Compound; Symmetry; Functional; Remark; Result
tetragonal Al3NSb2; I-4m2; PET-OMat-S (machine-learned potential); -; "conventional cell volume (Z = 2) 258.0 Å³; volume per atom 21.50 Å³"
orthorhombic VWMo2Si8; Pmmm; r2SCAN+SOC; -; "conventional cell volume 158.1 Å³; number of atoms in the cell 12"
orthorhombic ZnMn2SiS5; Cmm2; r2SCAN+rVV10; -; conventional cell volume (144 atoms) 2982 Å³
hexagonal Nd5Ru19P12; P-62m; r²SCAN; -; "conventional cell volume 546.1 Å³; number of atoms in the cell 36"
hexagonal ZrAl2; P6_222; MS-B86bl; -; "conventional cell volume 174.0 Å³; number of formula units Z 3; volume per atom 19.33 Å³"
monoclinic Au2Ag2Ga; C2/c; r²SCAN; -; conventional cell volume (Z = 4) 344.4 Å³
triclinic AgAuF5; P-1; r²SCAN; -; "conventional cell volume 107.2 Å³; number of atoms in the cell 7"
hexagonal MgLaZn; P-62m; LDA; -; conventional cell volume (Z = 3) 209.8 Å³
CoIr2; P-3m1; r²SCAN; -; "conventional cell volume 79.62 Å³; number of formula units Z 2"
La3Ga2; I4/mmm; MACE-MPA-0 (machine-learned potential); doubtful: it relaxed to a cell whose proportions differ from the given one's by over 8%; "conventional cell volume 288.8 Å³; number of atoms in the cell 10; volume per atom 28.88 Å³"
tetragonal LiHf2VN4; I-4m2; GGA-PBEsol; -; "conventional cell volume 162.1 Å³; number of formula units Z 2"
monoclinic CoCu4; C2/m; EAM (force field); -; "conventional cell volume 117.0 Å³; number of atoms in the cell 10; volume per atom 11.70 Å³"
tetragonal Cs2ZnSnTe4; I-42m; GGA-PBEsol; -; "conventional cell volume 587.0 Å³; number of atoms in the cell 16"
Zn3CdTe4; P-43m; GGA-PBEsol; -; "conventional cell volume 236.1 Å³; number of atoms in the cell 8"
tetragonal Ga38As33; P-4m2; r2SCAN+rVV10; -; "conventional cell volume 1593 Å³; number of formula units Z 1"
tetragonal Rh4CoGa5; P4/mmm; r²SCAN; doubtful; "conventional cell volume (Z = 1) 132.1 Å³; volume per atom 13.21 Å³"